DFT results

SevenNet-l3i5 (machine-learned potential) predicts that In2S2Te (space group Immm) has a volume of the unit cell (Z = 2) of 287.3 Å³ and a volume per atom of 28.73 Å³.
r2SCAN gives tetragonal lutetium iron phosphide (LuFe4P2) (space group P42/mnm, No. 136) a unit cell volume of 188.6 Å³ and a number of atoms in the cell of 14.
HSE06 predicts that monoclinic MgLiNaSiTe4 (space group P21/c, No. 14) has a unit-cell volume of 1055 Å³, a number of formula units Z of 4 and a volume per atom of 32.96 Å³.
r2SCAN gives cubic intermetallic La7Zr (space group Fm-3m, No. 225) a cell volume V of 1108 Å³ and a number of formula units Z of 4.
PET-OMat-S+D3(BJ) (machine-learned potential) predicts that hexagonal rubidium lithium selenide (RbLiSe) (space group P-6m2, No. 187) has a unit cell volume (Z = 1) of 81.39 Å³ and a volume per atom of 27.13 Å³.
r²SCAN+U+rVV10 gives monoclinic nickel cobalt bromide (Ni5CoBr12) (space group C2/m, No. 12) a unit-cell volume of 858.6 Å³ and a number of atoms in the cell of 36.
r2SCAN predicts that LiNbN2 (space group Pnma) has a cell volume of 188.8 Å³ and a number of atoms in the cell of 16.
revPBE predicts that tetragonal Sc2PI3 (space group P4/mmm, No. 123) has a volume of the unit cell of 187.2 Å³ and a number of atoms in the cell of 6.
PBEsol predicts that rhombohedral intermetallic CoPt3Al4 (space group R3, No. 146) has a cell volume (hexagonal axes, Z = 3) of 332.3 Å³.
LAK predicts that trigonal SnGeSiO6 (space group P312, No. 149) has a cell volume V of 87.72 Å³ and a number of formula units Z of 1.
r2SCAN predicts that hexagonal intermetallic LaPt6Ga4 (space group P-6m2, No. 187) has a unit-cell volume (Z = 1) of 184.2 Å³.
PBE predicts that orthorhombic hafnium titanium germanide (HfTiGe2) (space group Amm2, No. 38) has a unit cell volume of 141.1 Å³, a number of formula units Z of 2 and a volume per atom of 17.64 Å³.